{"formula": "TiVRhAl", "sg": "F-43m", "xc": "DFT-r2SCAN", "C11 [GPa]": 288, "C12 [GPa]": 115, "C44 [GPa]": 124}
{"formula": "MgCoO(PO4)", "sg": "P-1", "xc": "r2SCAN+U", "C24 [GPa]": -12.3, "C25 [GPa]": 6.5, "C26 [GPa]": -6.4, "C34 [GPa]": -24.1, "C35 [GPa]": -25.4, "C36 [GPa]": -14.2}
{"formula": "claudetite II (As2O3)", "xc": "r2SCAN+rVV10", "C46 [GPa]": -2.9}
{"formula": "MnGa", "sg": "C2/m", "xc": "DFT-r2SCAN", "C44 [GPa]": 78.0, "C55 [GPa]": 32.8, "C66 [GPa]": 59.2, "C15 [GPa]": 2.2, "C25 [GPa]": -19.2, "C35 [GPa]": 23.2}
{"formula": "Ca2AuAl3", "sg": "P63/mmc", "xc": "DFT-r2SCAN", "C11 [GPa]": 137, "C12 [GPa]": 40.0, "C13 [GPa]": 35.5, "C33 [GPa]": 149, "C44 [GPa]": 52.2}
{"formula": "Zr2Rh2Al", "sg": "Immm", "xc": "DFT-r2SCAN", "C11 [GPa]": 217, "C12 [GPa]": 110, "C13 [GPa]": 162, "C22 [GPa]": 321, "C23 [GPa]": 83.1, "C33 [GPa]": 217}
{"formula": "NiRhGe2", "sg": "Pmc21", "xc": "DFT-r2SCAN", "C11 [GPa]": 173, "C12 [GPa]": 133, "C13 [GPa]": 149, "C22 [GPa]": 236, "C23 [GPa]": 116, "C33 [GPa]": 280}
{"formula": "TlV5S8", "sg": "Cm", "xc": "DFT-r2SCAN", "C46 [GPa]": 12.0}
{"formula": "CaTe2O5", "sg": "P21/c", "xc": "DFT-r2SCAN", "C46 [GPa]": 0.1}
{"formula": "Sc2GaP", "sg": "Cmcm", "xc": "DFT-r2SCAN", "C44 [GPa]": 50.6, "C55 [GPa]": 89.7, "C66 [GPa]": 48.7}
{"formula": "Tb3ReB7", "sg": "Cmcm", "xc": "DFT-r2SCAN", "C44 [GPa]": 158, "C55 [GPa]": 170, "C66 [GPa]": 133}
{"formula": "Sr4Te3S", "sg": "P2/c", "xc": "r2SCAN+rVV10", "C46 [GPa]": 10.8}
{"formula": "Nb5MoSn2", "sg": "P-4m2", "xc": "DFT-r2SCAN", "C11 [GPa]": 280, "C12 [GPa]": 137, "C13 [GPa]": 117, "C33 [GPa]": 324, "C44 [GPa]": 53.1, "C66 [GPa]": 31.9}
{"formula": "Ti4RuAg", "sg": "P4/mmm", "xc": "DFT-r2SCAN", "C11 [GPa]": 281, "C12 [GPa]": 67.9, "C13 [GPa]": 101, "C33 [GPa]": 182, "C44 [GPa]": 84.4, "C66 [GPa]": 57.7}
{"formula": "Co5RhIr4", "sg": "P-1", "xc": "DFT-r2SCAN", "C44 [GPa]": 174, "C55 [GPa]": 148, "C66 [GPa]": 126, "C14 [GPa]": 17.4, "C15 [GPa]": 23.6, "C16 [GPa]": -38.1}
{"formula": "La2Co2SnC", "sg": "Immm", "xc": "DFT-r2SCAN", "C44 [GPa]": 13.6, "C55 [GPa]": 29.5, "C66 [GPa]": 32.0}
{"formula": "Co3(AsO4)2", "sg": "P21/c", "xc": "r2SCAN+U", "C11 [GPa]": 195, "C12 [GPa]": 84.6, "C13 [GPa]": 83.0, "C22 [GPa]": 221, "C23 [GPa]": 88.1, "C33 [GPa]": 190}
{"formula": "Ca2MgIr2", "sg": "Immm", "xc": "DFT-r2SCAN", "C11 [GPa]": 135, "C12 [GPa]": 89.2, "C13 [GPa]": 35.7, "C22 [GPa]": 137, "C23 [GPa]": 60.6, "C33 [GPa]": 109}
{"formula": "Na2In2GeS6", "sg": "Cc", "xc": "r2SCAN+rVV10", "C11 [GPa]": 45.2, "C12 [GPa]": 26.5, "C13 [GPa]": 21.8, "C22 [GPa]": 29.1, "C23 [GPa]": 13.4, "C33 [GPa]": 45.2}
{"formula": "K2La2O(BO3)2", "sg": "P21/c", "xc": "DFT-r2SCAN", "C44 [GPa]": 35.8, "C55 [GPa]": 35.7, "C66 [GPa]": 38.6, "C15 [GPa]": -2.8, "C25 [GPa]": 4.3, "C35 [GPa]": 0.9}
{"formula": "NiNb2O6", "sg": "P-1", "xc": "r2SCAN+U", "C44 [GPa]": 55.9, "C55 [GPa]": 56.4, "C66 [GPa]": 55.6, "C14 [GPa]": 6.0, "C15 [GPa]": -3.5, "C16 [GPa]": 1.4}
{"formula": "Li8Bi2PdO10", "sg": "C2/m", "xc": "DFT-r2SCAN", "C11 [GPa]": 135, "C12 [GPa]": 45.5, "C13 [GPa]": 36.8, "C22 [GPa]": 204, "C23 [GPa]": 41.1, "C33 [GPa]": 166}
{"formula": "SrLa2AlN", "sg": "P4/mmm", "xc": "r2SCAN+rVV10", "C11 [GPa]": 122, "C12 [GPa]": 44.6, "C13 [GPa]": 28.6, "C33 [GPa]": 109, "C44 [GPa]": 38.1, "C66 [GPa]": 44.8}
{"formula": "HfTi2S6", "sg": "P-31m", "xc": "r2SCAN+rVV10", "C11 [GPa]": 155, "C12 [GPa]": 31.5, "C13 [GPa]": 9.2, "C33 [GPa]": 40.2, "C44 [GPa]": 12.0, "C15 [GPa]": 3.2}
{"formula": "Cd(C2H6OS)2(SCN)2", "sg": "P-1", "xc": "r2SCAN+rVV10", "C11 [GPa]": 39.5, "C12 [GPa]": 6.6, "C13 [GPa]": 10.0, "C22 [GPa]": 22.8, "C23 [GPa]": 13.0, "C33 [GPa]": 25.5}
{"formula": "LaMg5Rh2", "sg": "Immm", "xc": "DFT-r2SCAN", "C11 [GPa]": 83.4, "C12 [GPa]": 49.9, "C13 [GPa]": 43.2, "C22 [GPa]": 110, "C23 [GPa]": 33.5, "C33 [GPa]": 104}
{"formula": "rhombohedral CrCl3", "sg": "R-3", "xc": "r2SCAN+U+rVV10", "C11 [GPa]": 75.9, "C12 [GPa]": 21.2, "C13 [GPa]": 5.9, "C33 [GPa]": 27.6, "C44 [GPa]": 6.2, "C14 [GPa]": -0.1}
{"formula": "C15H12N4OS", "sg": "P-1", "xc": "r2SCAN+rVV10", "C44 [GPa]": 13.6, "C55 [GPa]": 2.8, "C66 [GPa]": 3.0, "C14 [GPa]": 0.7, "C15 [GPa]": -0.5, "C16 [GPa]": -2.3}
{"formula": "Pd3Bi4", "sg": "C2/m", "xc": "DFT-r2SCAN", "C11 [GPa]": 120, "C12 [GPa]": 68.5, "C13 [GPa]": 55.1, "C22 [GPa]": 115, "C23 [GPa]": 84.6, "C33 [GPa]": 114}
{"formula": "BaPdF5", "sg": "P-1", "xc": "DFT-r2SCAN", "C44 [GPa]": 23.3, "C55 [GPa]": 27.0, "C66 [GPa]": 18.2, "C14 [GPa]": 9.1, "C15 [GPa]": -4.6, "C16 [GPa]": -1.9}
{"formula": "CuMn5(PO4)4", "sg": "P21", "xc": "r2SCAN+U", "C46 [GPa]": 2.6}
{"formula": "GdCu2Si2", "sg": "I4/mmm", "xc": "DFT-r2SCAN", "C11 [GPa]": 224, "C12 [GPa]": 53.0, "C13 [GPa]": 84.4, "C33 [GPa]": 216, "C44 [GPa]": 96.3, "C66 [GPa]": 68.2}